Simulation summary

r²SCAN run on Ti4MnRh5 (P4/mmm) finished: ΔEf = -0.77 eV atom⁻¹